First-principles data

We ran PBE0 on P-phase NaNbO<sub>3</sub> and found that its ΔH<sub>f</sub> is -2.60 eV per atom. In experiments on it, the formation enthalpy is -1315.9 kJ/mol (298 K). When CuAlSn<sub>2</sub> (space group #2) is calculated with r²SCAN, the ΔH<sub>f</sub> is -0.02 eV per atom. When AgZnCrF<sub>6</sub> (space group #163) is calculated with r²SCAN+U, the ΔH<sub>f</sub> is -2.48 eV per atom. When Mg2AgGaTe4 (space group I-42m) is calculated with r²SCAN, the ΔH<sub>f</sub> is -0.69 eV per atom. We ran r²SCAN+rVV10 on PtAgBi<sub>2</sub> (space group #164) and found that its ΔH<sub>f</sub> is -0.14 eV per atom. When FeTe<sub>2</sub>O<sub>5</sub>Br (space group #14) is calculated with PBE, the ΔH<sub>f</sub> is -0.96 eV per atom. We ran r²SCAN+rVV10 on Ba<sub>4</sub>CuZn<sub>4</sub> (space group #137) and found that its ΔH<sub>f</sub> is -0.08 eV per atom. When BaSrTi<sub>2</sub>O<sub>6</sub> (space group #225) is calculated with r²SCAN, the ΔH<sub>f</sub> is -3.40 eV per atom. When Ba<sub>6</sub>P<sub>2</sub>NBr<sub>3</sub> (space group #12) is calculated with r²SCAN+rVV10, the ΔH<sub>f</sub> is -1.71 eV per atom. When Ga<sub>4</sub>Al<sub>2</sub>Sb<sub>3</sub>P<sub>3</sub> (space group #156) is calculated with r²SCAN, the ΔH<sub>f</sub> is -0.29 eV per atom. We ran PBEsol on PtAuSb<sub>2</sub> (space group #164) and found that its ΔH<sub>f</sub> is -0.26 eV per atom. When CuGeO3 (space group P-1) is calculated with r²SCAN+U, the ΔH<sub>f</sub> is -1.44 eV per atom.